RbNaPbF6 in P312 / DFT-r2SCAN / mean atoms-in-molecules (AIM) basin volume for Rb: 27.8 Å3 / mean atoms-in-molecules (AIM) basin volume for Na: 8.3 Å3 / mean atoms-in-molecules (AIM) basin volume for Pb: 13.2 Å3 / mean atoms-in-molecules (AIM) basin volume for F: 18.4 Å3
Mg₂Au₄ZnAl in #166 / DFT-r2SCAN / mean atoms-in-molecules (AIM) basin volume for Mg: 5.4 Å3 / mean atoms-in-molecules (AIM) basin volume for Au: 25.2 Å3 / mean atoms-in-molecules (AIM) basin volume for Zn: 12.9 Å3 / mean atoms-in-molecules (AIM) basin volume for Al: 7.9 Å3
CsTl₂WBr₈ in #10 / r2SCAN+U+rVV10 / mean atoms-in-molecules (AIM) basin volume for Cs: 38.1 Å3 / mean atoms-in-molecules (AIM) basin volume for Tl: 29.4 Å3 / mean atoms-in-molecules (AIM) basin volume for W: 14.2 Å3 / mean atoms-in-molecules (AIM) basin volume for Br: 36.3 Å3
Pd₁₅GaBi₄ in #123 / DFT-r2SCAN / mean atoms-in-molecules (AIM) basin volume for Pd: 16.5 Å3 / mean atoms-in-molecules (AIM) basin volume for Ga: 12.4 Å3 / mean atoms-in-molecules (AIM) basin volume for Bi: 18.7 Å3
NaAgOsCl6 in P-31c / DFT-r2SCAN / mean atoms-in-molecules (AIM) basin volume for Na: 8.8 Å3 / mean atoms-in-molecules (AIM) basin volume for Ag: 20.3 Å3 / mean atoms-in-molecules (AIM) basin volume for Os: 14.0 Å3 / mean atoms-in-molecules (AIM) basin volume for Cl: 28.2 Å3
Ag₄BrClF₂ in #59 / DFT-r2SCAN / mean atoms-in-molecules (AIM) basin volume for Ag: 20.2 Å3 / mean atoms-in-molecules (AIM) basin volume for Br: 30.0 Å3 / mean atoms-in-molecules (AIM) basin volume for Cl: 26.2 Å3 / mean atoms-in-molecules (AIM) basin volume for F: 14.0 Å3
Y₆CoI₁₀ in #2 / r2SCAN+rVV10 / mean atoms-in-molecules (AIM) basin volume for Y: 17.2 Å3 / mean atoms-in-molecules (AIM) basin volume for Co: 33.5 Å3 / mean atoms-in-molecules (AIM) basin volume for I: 47.5 Å3
NaAg₂CeCl₈ in #10 / r2SCAN+rVV10 / mean atoms-in-molecules (AIM) basin volume for Na: 8.7 Å3 / mean atoms-in-molecules (AIM) basin volume for Ag: 18.1 Å3 / mean atoms-in-molecules (AIM) basin volume for Ce: 17.8 Å3 / mean atoms-in-molecules (AIM) basin volume for Cl: 30.6 Å3